{"compound": "La3AlTe6", "space_group": "Cmc21, #36", "method": "r2SCAN meta-GGA", "magnetization M [Bohr magnetons per atom]": 0.0}
{"compound": "Co2SiP", "space_group": "P21/m, #11", "method": "r2SCAN meta-GGA", "magnetization M [Bohr magnetons per atom]": 0.0}